With r²SCAN+U shifted to the HSE06 gap, we obtain for triclinic BaFeSe₂O₈ in P1̄ a refractive index n for 589 nm light polarised almost normal to the a–b plane of 1.82, a refractive index at 589 nm in a direction 23° from the b axis of 1.88 and a refractive index at 589 nm in a direction 51° from the a axis of 1.88.
Experimentally, RhCa2H5 (fluorite-type metal lattice, Fm-3m) has a density of 3.4 g/cm³. Calculations on tetragonal RhCa₂H₅ in I4mm with r²SCAN yield an E_above_hull of 0.0 meV/atom, an E_coh per atom of 3.34 eV atom⁻¹ and a mass per unit volume of 3.35 g/cm3.
Calculations on tetragonal F in I4/m with MS-PBEl yield a computed bandgap energy of 4.21 eV.
Calculations on tetragonal GaBN₂ in P4̄m2 with DD-r²SCANH yield a computed bandgap energy of 4.92 eV.
With r²SCAN+rVV10, we obtain for triclinic PdC₆N₄H₈Cl₂ in P1̄ a second-order elastic constant C11 of 15.3 GPa, a second-order elastic constant C12 of 8.0 GPa, a second-order elastic constant C13 of 9.0 GPa, a second-order elastic constant C22 of 26.3 GPa, a second-order elastic constant C23 of 13.6 GPa and a second-order elastic constant C33 of 26.3 GPa.
With r²SCAN, we obtain for orthorhombic AlSc₃C₃ in Pnma an average Bader volume per Sc atom of 9.9 Å3, an average Bader volume per Al atom of 4.6 Å3 and an average Bader volume per C atom of 18.4 Å3.
With r²SCAN, we obtain for Ba3LuRu2O9 in P63/mmc a barium phonon band centre of 94 cm⁻¹, a lutetium phonon band centre of 145 cm⁻¹, a ruthenium phonon band centre of 267 cm⁻¹ and an oxygen phonon band centre of 385 cm⁻¹.
Calculations on TaCo2Cu in P4/mmm with r²SCAN yield a magnitude of CQ(Co) of 29.4 MHz, a maximum cobalt nuclear quadrupole resonance (NQR) frequency of 6.24 MHz, a principal component of the electric field gradient at the copper site of -0.94 ×10²¹ V/m², a quadrupole asymmetry parameter for copper of 0.00, a magnitude of CQ(Cu) of 5.01 MHz and a maximum copper nuclear quadrupole resonance (NQR) frequency of 2.51 MHz.
With vdW-DF-cx, we obtain for HfTeSe4 in P2/m a mass per unit volume of 6.61 g/cm3 and a signed distance to the hull of all other phases (positive above) of 47 meV/atom.
Calculations on a La atom occupying a Ca lattice site (LaCa) in dolomite CaMgC₂O₆ in R3̄ (Δμ at the growth limit of lowest defect ΔHf) with r²SCAN with HSE06 band edges yield a formation energy with the Fermi level at midgap of 0.70 eV.
With r²SCAN, we obtain for Ti5Nb5Sb6 in Amm2 a number of 5p electrons per antimony atom in filled states of 3.6 and a mean energy of the filled antimony 5p states measured from the Fermi level of -4.29 eV.
Calculations on monoclinic CrTl₃F₆ in P2₁/c with r²SCAN+U shifted to the HSE06 gap yield a refractive index along the b axis at 589 nm of 1.82, a refractive index at 589 nm at 49° to the c axis of 1.85 and a refractive index at 589 nm in a direction 17° from the a axis of 1.87.
Calculations on tetragonal CrCu₂S₄ in P4̄2m with HSE06 yield a clamped-ion dielectric permittivity ε(∞) of 6.65, a refractive index n of 2.58, a linear birefringence of 0.445, a sub-bandgap reflectance of 0.194 and an αel of 21.7 Å³ per formula unit.
Calculations on a Br atom occupying a Se lattice site (BrSe) in monoclinic RuPSe in P2₁/c with r²SCAN with HSE06 band edges yield an unpaired-spin count for q = +1 of 0.00, an unpaired-spin count for q = 0 of 1 and an unpaired-spin count for q = -1 of 0.00.
With r²SCAN, we obtain for the (010) surface of TiNb3B4 in Pmm2 (ending in TiNbB2 over Nb2B2) a work function of 3.90 eV.
With r²SCAN, we obtain for C40 VSi₂ a principal component of the electric field gradient at the vanadium site of -2.54 ×10²¹ V/m², a quadrupole asymmetry parameter for vanadium of 0.16, a magnitude of CQ(V) of 3.19 MHz, a maximum vanadium nuclear quadrupole resonance (NQR) frequency of 0.682 MHz, a principal component of the electric field gradient at the silicon site of -1.93 ×10²¹ V/m² and a quadrupole asymmetry parameter for silicon of 0.32.
Calculations on LiAlGe in F-43m with r²SCAN yield a second-order elastic constant C11 of 133 GPa, a second-order elastic constant C12 of 27.2 GPa and a second-order elastic constant C44 of 62.9 GPa.
Calculations on the CdZnTe₂(110)/Mg interface with r²SCAN yield an interfacial energy γ of -0.300 J/m2.
With r²SCAN+U, we obtain for tetragonal PbMnS₂O₈ in P4₃2₁2 a computed bandgap energy of 4.68 eV.
With r²SCAN+rVV10, we obtain for the (010) face of orthorhombic Si₇C₇H₄ in Amm2 a surface ionization potential of 5.30 eV.
Calculations on Ca3In2Al in Cmmm with r²SCAN yield a shortest Ca–Al distance of 3.25 angstrom and a shortest Ca–In distance of 3.28 angstrom.
Calculations on SrCaGe(100) deposited on HoAuSn(100) with r²SCAN+rVV10 with HSE06 band edges (remark: 4f levels left out) yield a VBM of SrCaGe relative to HoAuSn of -0.31 eV and a CBM of SrCaGe relative to HoAuSn of 0.51 eV.
Calculations on amorphous In51Si27Ge22 oxide with r²SCAN+rVV10 (remark: a learned potential made the glass; this method failed its lab check; its conductivities tend to be low) yield an Allen-Feldman thermal conductivity at 600 K of 0.715 W m⁻¹ K⁻¹.
Calculations on orthorhombic Ti₅As₂ in Pmc2₁ with PET-OMat, harmonic, on a structure that the potential relaxed and DFT didn't yield a frequency of the softest zone-centre optic mode with a machine-learning interatomic potential (negative when imaginary) of 56 cm⁻¹, an ω_max(Γ) (MLIP, no LO-TO splitting) of 345 cm⁻¹, a MLIP-predicted frequency of the softest cell-doubling mode (negative for an unstable mode) of 27 cm⁻¹, a most negative phonon frequency (MLIP, 0 if no imaginary modes) of 0 cm⁻¹, a phonon ω_max (MLIP) of 345 cm⁻¹ and a ⟨ωph⟩ (ML potential) of 210 cm⁻¹.